First-principles data

Compound & Functional & Remark & Result \\
\hline
vertical ZrSeS/MoSTe heterostructure of monolayers & r2SCAN+rVV10 with HSE06 band edges & unreliable, as it has next to no gap; this method failed a lab check: barrier for holes & E$_v$(MoSTe) - E$_v$(ZrSeS) 1.087 eV \\
vertical PtSeS/GaSe heterostructure of monolayers & r2SCAN+rVV10 with HSE06 band edges & this method failed a lab check: barrier for holes & E$_v$(GaSe) - E$_v$(PtSeS) 0.305 eV \\
vertical CdCl$_2$/CdI$_2$ heterostructure of monolayers & r2SCAN+rVV10 with HSE06 band edges & this method failed a lab check: barrier for holes & E$_v$(CdI$_2$) - E$_v$(CdCl$_2$) 2.29 eV \\
PtTeS on MoSeS & r2SCAN+rVV10 with HSE06 band edges & this method failed a lab check: barrier for holes & E$_v$(MoSeS) - E$_v$(PtTeS) 0.129 eV \\
vertical HfSe$_3$/MoS$_2$ heterostructure of monolayers & r2SCAN+rVV10 with HSE06 band edges & this method failed a lab check: barrier for holes & E$_v$(MoS$_2$) - E$_v$(HfSe$_3$) -0.520 eV \\
PtSeS on MoTeSe & r2SCAN+rVV10 with HSE06 band edges & this method failed a lab check: barrier for holes & E$_v$(MoTeSe) - E$_v$(PtSeS) 0.886 eV \\